First-principles data

Q: What does r²SCAN, of the electrons alone, at long wavelengths give for Bi2SrO4 (R-3m)?
A: The birefringence is 0.229 and the refractive index is 2.126.